Calculated properties

At the r2SCAN level, Ba3SrN2F2 (Cm) shows a stiffness coefficient c46 of -4.4 GPa.

According to r²SCAN+rVV10, Tl2PdI2Cl2 (Pmm2) has a calculated smallest direct band-gap energy Eg,dir of 1.10 eV and a calculated Eg (with SOC) of 0.68 eV.

According to HSE06, Al(Ge) in Ge3Si13 (P1) (site 1a at 0.5 0.82 0.06) has an E(0/-) - E_VBM of 0.03 eV and an E_CBM - E(0/-) of 1.07 eV.

At the r²SCAN+rVV10 level, the (110) facet of digallium pentatelluride (Ga2Te5) (I4/m) (top layer half a layer of Te, then Te and Te) shows an E − E_VBM of occupied surface states of 0.14 eV and an azimuthally averaged tensile surface stress of 0.0 N/m.